Computed values

formula  symmetry  theory  resistivity × MFP, worst axis [×10⁻¹⁶ Ω m²]
Cr2CoRh  Pmmm  r2SCAN  15.5